Computed values

| compound | space group | case | method | remark | result |
|---|---|---|---|---|---|
| La₆Bi₂PTe₃ | No. 12 | - | r2SCAN+rVV10 | - | bismuth 6p band centre (filled states only, Fermi level at zero) -2.24 eV; P 3p orbital occupancy per atom 3.8; phosphorus 3p band centre (filled states only, Fermi level at zero) -2.71 eV; Te 5s orbital occupancy per atom 1.6; tellurium 5s band centre (filled states only, Fermi level at zero) -11.96 eV; Te 5p orbital occupancy per atom 4.4 |
| Cs₃Pb₂SnCl₉ | No. 164 | - | r2SCAN+rVV10 | - | closest Sn–Cl contact distance 2.76 Å; closest Pb–Cl contact distance 2.81 Å; closest Cs–Cl contact distance 3.95 Å |
| alpha-CoC₂O₄·2H₂O(201̄) | - | terminated by 2 H over O and CoC₂O₄, from the bulk band edges | DFT-HSE06 | - | surface electron affinity χ 1.4 eV |
| Dy₁₃Tl₂ | No. 12 | - | DFT-r2SCAN | 4f moments left out; the magnetic order is undecided | net spin moment 0.0 μ_B/atom |
| BaSrLaBiO₆ | No. 2 | - | DFT-r2SCAN | - | elastic shear modulus 50.6 GPa; Young modulus 133 GPa; Poisson's ratio 0.31; calculated density 6.73 g cm⁻³; incompressibility K 116 GPa; A^U 0.27 |
| HfAg₃S₄ | No. 215 | - | PBEsol+SOC | doubtful: it includes the strain energy of another functional's geometry | E_f -0.5 eV per atom |
| Sc₉Hf₄Al₇C₁₆ | No. 160 | - | DFT-r2SCAN | - | E_f -0.7 eV per atom |
| Ag₂Ga₂S₃Te | No. 5 | +3% biaxial (001) strain at constant perpendicular cell length | DFT-HSE06 | - | lowest optical phonon frequency at Γ (imaginary shown as negative) 30.69 1/cm |